Computed values

| Compound | Space group | Functional | Result |
|---|---|---|---|
| triclinic HfZr3O8 (hafnium zirconium oxide) | P1, no. 1 | PBE | volume of the conventional unit cell 138.2 Å³; number of formula units Z 1 |
| cubic Pb2Sb2O7 | Fd-3m, no. 227 | r2SCAN | conventional cell volume 1230 Å³; number of formula units Z 8; volume per atom 13.98 Å³ |
| rhombohedral CaGa2As2O7 | R32, no. 155 | MACE-MPA-0 (machine-learned potential) | volume of the conventional unit cell (hexagonal axes) 577.7 Å³; number of atoms in the cell 36 |
| hexagonal Pd2Ge | P-62m, no. 189 | PBEsol | cell volume 132.6 Å³; number of formula units Z 3 |
| tetragonal CaYS2 (calcium yttrium sulfide) | P4/mmm, no. 123 | r2SCAN | unit cell volume (Z = 1) 87.08 Å³ |
| orthorhombic PtCoNi2B2 (platinum cobalt nickel boride) | Fmm2, no. 42 | MACE-MPA-0 (machine-learned potential) | unit cell volume (Z = 4) 233.5 Å³; volume per atom 9.729 Å³ |
| monoclinic Zn3GeO4 | Cm, no. 8 | PBE+D3 | unit cell volume 209.8 Å³; number of formula units Z 2 |
| tetragonal AgZn2GaS4 (silver zinc gallium sulfide) | I-42m, no. 121 | r2SCAN | unit cell volume 328.0 Å³; number of formula units Z 2 |
| trigonal SnGePb4 | P3m1, no. 156 | PET-OMAD-S (machine-learned potential) | volume of the unit cell 442.7 Å³; number of atoms in the cell 12; volume per atom 36.89 Å³ |
| cubic AuNiSb (gold nickel antimonide) | F-43m, no. 216 | PBEsol | cell volume V (12 atoms) 215.3 Å³ |
| Rb2PdCl4 | P4/mmm | PET-MAD-S 1.6 (machine-learned potential) | unit cell volume 226.6 Å³; number of atoms in the cell 7 |
| tetragonal Zr3CuZn2 intermetallic | P4mm, no. 99 | r2SCAN | volume of the unit cell (Z = 1) 108.8 Å³ |
| orthorhombic Ta3W intermetallic | Immm, no. 71 | PBEsol | cell volume V (8 atoms) 136.8 Å³; volume per atom 17.10 Å³ |
| orthorhombic Ba2HfOS3 | Immm, no. 71 | HSE06 | cell volume (Z = 2) 335.6 Å³; volume per atom 23.97 Å³ |
| Cs2K3NaH4F2 | C2 | r2SCAN | cell volume V 561.1 Å³; number of formula units Z 2 |
| monoclinic LiBiO2(OH)2 | C2/c, no. 15 | r2SCAN+D4 | cell volume V (32 atoms) 337.6 Å³ |
| tetragonal La2CoGaSb (lanthanum cobalt gallium antimonide) | P4/mmm, no. 123 | r2SCAN | cell volume 128.0 Å³; number of atoms in the cell 5; volume per atom 25.59 Å³ |
| Sr2Pt5Mg5 | Amm2 | PBEsol | conventional cell volume 478.4 Å³; number of formula units Z 2 |
| CoSb2O6 | P-31m | r2SCAN+U | cell volume (Z = 1) 104.7 Å³; volume per atom 11.63 Å³ |
| rhombohedral NiFe2SiO6 | R3, no. 146 | r2SCAN+U | unit cell volume (hexagonal axes, Z = 3) 281.1 Å³; volume per atom 9.370 Å³ |
| orthorhombic Pd2Se (palladium selenide) | Pnma, no. 62 | r2SCAN+rVV10 | unit-cell volume (24 atoms) 392.6 Å³; volume per atom 16.36 Å³ |
| rhombohedral Ti2CN | R-3m, no. 166 | GFN1-xTB (tight binding) | volume of the conventional unit cell (hexagonal axes, 12 atoms) 114.2 Å³ |
| monoclinic RbAgPbCl4 (rubidium silver lead chloride) | P2_1/m, no. 11 | r2SCAN+rVV10 | unit cell volume (Z = 2) 393.5 Å³; volume per atom 28.11 Å³ |
| orthorhombic Lu2Ir2Ga intermetallic | Immm, no. 71 | r2SCAN | conventional cell volume 191.4 Å³; number of formula units Z 2 |